{"formula": "trigonal GaNbMoO7", "sg": "#156", "xc": "r²SCAN+rVV10", "ΔH_f [eV/atom]": -2.2}
{"formula": "R-3m Bi(01-12) on I4/mmm Ba2ZrO4(001)", "xc": "r²SCAN+rVV10", "shortest film–substrate distance [Å]": 2.26, "interface dipole [eV]": 1.63}
{"formula": "V3As2O9", "sg": "P4bm", "case": "at 600 K", "xc": "r²SCAN+U+rVV10", "lattice thermal conductivity along the a axis within a single 100 nm grain [W/(m K)]": 3.2, "lattice thermal conductivity along the b axis within a single 100 nm grain [W/(m K)]": 3.2, "lattice contribution to the thermal conductivity along c within one grain of size 100 nm [W/(m K)]": 1.9}
{"formula": "monoclinic Ti3Ni2Pt2As4", "sg": "#6", "xc": "r²SCAN", "number of 3d electrons per titanium atom in filled states": 2.9, "barycentre of the filled part of the Ti 3d band referenced to the Fermi energy [eV]": -2.43, "number of 3d electrons per nickel atom in filled states": 8.8, "barycentre of the filled part of the Ni 3d band referenced to the Fermi energy [eV]": -2.52, "number of 5d electrons per platinum atom in filled states": 8.8, "barycentre of the filled part of the Pt 5d band referenced to the Fermi energy [eV]": -4.21}
{"formula": "tetragonal MgGaAlO4", "sg": "#91", "xc": "r²SCAN", "energy above the convex hull [meV/atom]": 30, "cohesive energy [eV/atom]": 5.60, "crystallographic density D_x [g/cm^3]": 4.44}
{"formula": "trigonal InTiNbO6", "sg": "#163", "xc": "r²SCAN + SOC", "valence-band spin splitting [meV]": 0.00, "valence-band spin-splitting coefficient α [eV Å]": 0.00, "conduction-band spin splitting [meV]": 0.00, "spin-splitting coefficient α for conduction electrons [eV Å]": 0.00}
{"formula": "rhombohedral Ca4RuO6(01-12) surface", "sg": "#167", "case": "terminated by a half layer of Ca over O", "xc": "r²SCAN", "remark": "The ionisation energy lies outside the usual range, so it may be wrong", "mean surface energy γ [J m⁻²]": 1.42, "E_CBM − E_SS (lowest unoccupied surface state) [eV]": 0.35, "azimuthally averaged mean surface stress (tensile > 0) [N/m]": 1.4}
{"formula": "monoclinic Tl2PbZrSe4", "sg": "#15", "xc": "r²SCAN+rVV10", "energy above the convex hull [meV/atom]": 0.0, "cohesive energy [eV/atom]": 4.04, "crystallographic density D_x [g/cm^3]": 7.56, "spin-orbit-corrected formation energy per atom [eV/atom]": -0.903}
{"formula": "trigonal Pr4Mn2As5", "sg": "#164", "xc": "r²SCAN", "EFG tensor eigenvalue V_zz for Mn [×10²¹ V/m²]": -1.36, "EFG asymmetry (Mn)": 0.00, "modulus of the manganese nuclear quadrupole coupling e²Qq/h [MHz]": 10.8, "highest-frequency Mn NQR line [MHz]": 3.24}
{"formula": "α-quartz SiO2", "sg": "#154", "case": "Zr(Si)–N(O) pair", "xc": "r²SCAN", "ε(+2/+1) − E_v [eV]": 0.71, "ε(+1/0) − E_v [eV]": 0.78, "ε(0/−1) − E_v [eV]": 2.72}
{"formula": "Ag7Ga3", "sg": "C2/m", "xc": "r²SCAN", "CIE 1976 lightness": 92, "CIE 1976 a* coordinate": -1, "b* value": 5, "CIELAB chroma C*": 5}
{"formula": "rhombohedral SrBiO3", "sg": "#148", "xc": "GGA-PBEsol", "ΔH_f [eV/atom]": -1.9}